Computed values

When Mo5B2Sb (I4/mcm) is calculated with r2SCAN+rVV10, the cell volume is 440.3 Å³, the number of atoms in the cell is 32 and the volume per atom is 13.76 Å³. When K5Li2Sr2Te3 (P-3m1) is calculated with r2SCAN+rVV10, the cell volume is 577.9 Å³, the number of atoms in the cell is 12 and the volume per atom is 48.16 Å³. When InGaAlAs3 (Imm2) is calculated with PBEsol, the cell volume (Z = 2) is 295.0 Å³ and the volume per atom is 24.58 Å³. When B1 AsPr is calculated with LDA, the cell volume (8 atoms) is 211.3 Å³ and the volume per atom is 26.41 Å³.